Simulation summary

With r²SCAN+U, we obtain for tetragonal MoSnCrO₆ (P4₂nm) a magnetic ordering (Curie) temperature of 74 K, a mean-field estimate of the ordering temperature of 138 K, a Weiss temperature of 88 K, a spin wave (SW) bandwidth WSW of 107 meV, a spin-wave stiffness coefficient of 50 meV Å² and an exchange stiffness constant of 0.81 pJ/m.
With r²SCAN+U+rVV10, we obtain for tetragonal MnCs₂Cl₅ (I4mm) a magnetic ordering (Curie) temperature of 26 K, a mean-field estimate of the ordering temperature of 34 K, a Weiss temperature of 34 K, a spin wave (SW) bandwidth WSW of 8.7 meV, a spin-wave stiffness coefficient of 35 meV Å² and an exchange stiffness constant of 0.22 pJ/m.
With r2SCAN, we obtain for hexagonal Pb₃La₅ (P6₃/mcm) a magnetic ordering (Curie) temperature of 317 K, a mean-field estimate of the ordering temperature of 512 K, a Weiss temperature of 450 K and a spin wave (SW) bandwidth WSW of 955 meV.
Calculations on monoclinic NaLiNiPO₄F (P2₁/c) with r²SCAN+U yield a magnetic ordering (Curie) temperature of 1.6 K, a mean-field estimate of the ordering temperature of 7.1 K, a Weiss temperature of 7.1 K and a spin wave (SW) bandwidth WSW of 3.6 meV.
With r2SCAN, we obtain for cubic FeCrV₂ (Fm3̄m) a magnetic ordering (Curie) temperature of 1760 K, a mean-field estimate of the ordering temperature of 2480 K, a Weiss temperature of -6090 K and a spin wave (SW) bandwidth WSW of 757 meV.
With r2SCAN, we obtain for trigonal RhAgLiF₆ (P3̄1c) a magnetic ordering (Curie) temperature of 172 K, a mean-field estimate of the ordering temperature of 257 K, a Weiss temperature of 251 K and a spin wave (SW) bandwidth WSW of 599 meV.
With r²SCAN+U+rVV10, we obtain for monoclinic MnF₅ (P2₁) a magnetic ordering (Curie) temperature of 37 K, a mean-field estimate of the ordering temperature of 55 K, a Weiss temperature of 55 K, a spin wave (SW) bandwidth WSW of 25 meV, a spin-wave stiffness coefficient of 38 meV Å² and an exchange stiffness constant of 0.41 pJ/m.
With r2SCAN, we obtain for Na3Ca2PdO6 (C2/m) a magnetic ordering (Curie) temperature of 116 K, a mean-field estimate of the ordering temperature of 149 K, a Weiss temperature of 149 K and a spin wave (SW) bandwidth WSW of 121 meV.
Calculations on tetragonal RhPdGeO₆ (P4₂nm) with r2SCAN yield a magnetic ordering (Curie) temperature of 44 K, a mean-field estimate of the ordering temperature of 57 K, a Weiss temperature of 57 K, a spin wave (SW) bandwidth WSW of 57 meV, a spin-wave stiffness coefficient of 129 meV Å² and an exchange stiffness constant of 0.57 pJ/m.
Calculations on monoclinic IrTl₂K₂O₆ (C2/m) with r2SCAN yield a magnetic ordering (Curie) temperature of 226 K, a mean-field estimate of the ordering temperature of 449 K, a Weiss temperature of 449 K and a spin wave (SW) bandwidth WSW of 360 meV.
With r²SCAN+U, we obtain for triclinic VSc₂CaO₆ (P1) a magnetic ordering (Curie) temperature of 2.8 K, a mean-field estimate of the ordering temperature of 3.7 K, a Weiss temperature of 3.7 K, a spin wave (SW) bandwidth WSW of 2.8 meV, a spin-wave stiffness coefficient of 9.0 meV Å² and an exchange stiffness constant of 0.03 pJ/m.
With r2SCAN, we obtain for hexagonal IrRuBa₃NaO₉ (P6₃mc) a magnetic ordering (Curie) temperature of 103 K, a mean-field estimate of the ordering temperature of 303 K, a Weiss temperature of -397 K and a spin wave (SW) bandwidth WSW of 71 meV.
Calculations on monoclinic CuY₂B₄O₁₀ (P2₁/c) with r²SCAN+U yield a magnetic ordering (Curie) temperature of 0.29 K, a mean-field estimate of the ordering temperature of 0.81 K, a Weiss temperature of 0.81 K, a spin wave (SW) bandwidth WSW of 0.84 meV, a spin-wave stiffness coefficient of 0.61 meV Å² and an exchange stiffness constant of 0.00 pJ/m.
Calculations on Y4Co2Zn3 (P2/m) with r2SCAN yield a magnetic ordering (Curie) temperature of 302 K, a mean-field estimate of the ordering temperature of 654 K and a Weiss temperature of 654 K.
With r2SCAN, we obtain for monoclinic Ti₃Y₂Si₄ (P2₁/c) a magnetic ordering (Curie) temperature of 74 K, a mean-field estimate of the ordering temperature of 90 K, a Weiss temperature of 90 K and a spin wave (SW) bandwidth WSW of 50 meV.
Calculations on trigonal TcPaFeO₆ (P3̄1c) with r2SCAN yield a magnetic ordering (Curie) temperature of 553 K, a mean-field estimate of the ordering temperature of 768 K, a Weiss temperature of -663 K, a spin wave (SW) bandwidth WSW of 165 meV, a spin-wave stiffness coefficient of 976 meV Å² and an exchange stiffness constant of 7.2 pJ/m.
With r²SCAN+U, we obtain for rhombohedral MnCaNa₂F₆ (R3) a magnetic ordering (Curie) temperature of 0.66 K, a mean-field estimate of the ordering temperature of 0.86 K, a Weiss temperature of 0.86 K, a spin wave (SW) bandwidth WSW of 0.13 meV, a spin-wave stiffness coefficient of 0.45 meV Å² and an exchange stiffness constant of 0.01 pJ/m.
With r2SCAN, we obtain for orthorhombic Rh₃Ni₃Sc₂ (Pmmm) a magnetic ordering (Curie) temperature of 321 K, a mean-field estimate of the ordering temperature of 422 K, a Weiss temperature of 405 K and a spin wave (SW) bandwidth WSW of 718 meV.
Calculations on monoclinic MnRbF₄ (P2₁/c) with r²SCAN+U yield a magnetic ordering (Curie) temperature of 38 K, a mean-field estimate of the ordering temperature of 89 K, a Weiss temperature of 89 K and a spin wave (SW) bandwidth WSW of 22 meV. When it is measured, the Curie-Weiss temperature is -7 K (powder, magnetic susceptibility).
With r2SCAN, we obtain for tetragonal ordered La₃In₀.₅Ga₀.₅ (P4/mmm) a magnetic ordering (Curie) temperature of 49 K and a mean-field estimate of the ordering temperature of 69 K.
Calculations on rhombohedral MoBe₂CsF₈ (R3̄) with r²SCAN+U yield a magnetic ordering (Curie) temperature of 0.56 K, a mean-field estimate of the ordering temperature of 0.99 K, a Weiss temperature of 0.99 K, a spin wave (SW) bandwidth WSW of 0.25 meV, a spin-wave stiffness coefficient of 0.40 meV Å² and an exchange stiffness constant of 0.00 pJ/m.
With r2SCAN, we obtain for tetragonal Mn₂CrV₃ (P4/mmm) (remark: may be wrong, to judge by measurements) a magnetic ordering (Curie) temperature of 2330 K, a mean-field estimate of the ordering temperature of 3290 K, a Weiss temperature of -7350 K and a spin wave (SW) bandwidth WSW of 947 meV.
Calculations on cubic CrV₆Si (Pm3̄) with r2SCAN yield a magnetic ordering (Curie) temperature of 699 K, a mean-field estimate of the ordering temperature of 874 K, a Weiss temperature of 874 K and a spin wave (SW) bandwidth WSW of 400 meV.
Calculations on Co3Al4 (R-3m) with r2SCAN yield a magnetic ordering (Curie) temperature of 463 K, a mean-field estimate of the ordering temperature of 708 K, a Weiss temperature of 666 K and a spin wave (SW) bandwidth WSW of 794 meV.